DFT results

Calculations on NbCs4AsS3 in P1 with G₀W₀@r²SCAN yield a computed G₀W₀ gap of 3.18 eV. With G₀W₀@r²SCAN, we obtain for CaPbTe2 in R-3m (against: Si) a computed G₀W₀ gap of 2.36 eV.